Simulation summary

compound  space group  theory  vib. entropy (50 K) [J/(mol K)]  vib. entropy (100 K) [J/(mol K)]  vib. entropy (200 K) [J/(mol K)]  vib. entropy (298 K) [J/(mol K)]  vib. entropy (600 K) [J/(mol K)]  vib. entropy (1000 K) [J/(mol K)]
Li6CoCl8  Fm-3m  r2SCAN+U  30  129  316  448  700  890
Sn7Te10  R-3m, No. 166  r2SCAN+rVV10  160  376  646  809  1103  1319
SrAl4O7  Pmn21, No. 31  r2SCAN meta-GGA  18  56  134  205  370  511
La3B2N4  Immm, No. 71  r2SCAN meta-GGA  12.6  48.6  120.6  179.1  308.7  414.9
Ba2LaCu5S6  C2/m, No. 12  r2SCAN meta-GGA  67  190  379  507  743  920
Cu2Si2AsP3  C2, No. 5  r2SCAN meta-GGA  18.4  60.8  143.2  207.2  336.0  436.0
CsAsF6  R-3  r2SCAN meta-GGA  48.8  100.0  175.2  233.6  356.0  453.6
pyrochlore Y2Mn2O7  -  r2SCAN+U  8  36  112  185  346  480